| crystal | space group | functional | result |
|---|---|---|---|
| Ga3AsP2O12 | C2 | r2SCAN | unit cell volume (Z = 2) 473.9 Å³; volume per atom 13.16 Å³ |
| gamma-Sn3N4 | - | PET-OMAD-S (machine-learned potential) | unit cell volume (56 atoms) 738.6 Å³ |